Simulation summary

NaPtRhO₄ (Pnma), N_O; r2SCAN, against HSE06's band edges; dopant acceptor level above the valence-band top: 0.45 eV; defect's deepest level, from the nearer band edge: 0.45 eV